First-principles data

CsEuCr<sub>2</sub>O<sub>8</sub> (P-3m1) / r2SCAN / average net Bader charge per Cs atom 0.93 e / average net Bader charge per Eu atom 2.22 e / average net Bader charge per Cr atom 2.21 e / average net Bader charge per O atom -0.95 e
CaIrSn<sub>2</sub> (Cmcm) / r2SCAN / average net Bader charge per Ca atom 1.39 e / average net Bader charge per Ir atom -1.58 e / average net Bader charge per Sn atom 0.10 e